{"formula": "Ba2NiAl", "sg": "R3m", "xc": "PBEsol+DMFT", "linear specific heat coefficient γ [mJ/(mol K²)]": 11.304}
{"formula": "orthorhombic CuIrNiAl", "sg": "Pmmm, no. 47", "xc": "PBEsol+DMFT", "linear specific heat coefficient γ [mJ/(mol K²)]": 4.252}
{"formula": "orthorhombic Ni4InSn2Sb", "sg": "Pmm2, no. 25", "case": "on the lattice of Au4InSn2Sb", "xc": "PBEsol+DMFT", "remark": "doubtful: a control may not isolate what it is meant to, or may not be quite as described", "linear specific heat coefficient γ [mJ/(mol K²)]": 20.336}
{"formula": "tetragonal Ni2Co3", "sg": "I4/mmm, no. 139", "xc": "PBEsol+DMFT", "linear specific heat coefficient γ [mJ/(mol K²)]": 65.75}
{"formula": "cubic Ti6Ga2C(111)", "sg": "Fm-3m, no. 225", "case": "9.4 Å film", "xc": "PBEsol+DMFT", "linear specific heat coefficient γ [mJ/(mol K²)]": 49.797}
{"formula": "tetragonal ordered W0.5Mo0.5GeSi(110)", "sg": "P4/mmm, no. 123", "case": "4.6 Å film", "xc": "PBEsol+DMFT", "linear specific heat coefficient γ [mJ/(mol K²)]": 7.125}
{"formula": "tetragonal Nb2MnFeIr2Al2", "sg": "P-4m2, no. 115", "case": "+1.5% biaxial strain in the (001) plane, other dimensions held", "xc": "PBEsol+DMFT", "linear specific heat coefficient γ [mJ/(mol K²)]": 39.456}
{"formula": "tetragonal Co4Pd5", "sg": "I4/mmm, no. 139", "xc": "PBEsol+DMFT", "linear specific heat coefficient γ [mJ/(mol K²)]": 321.75}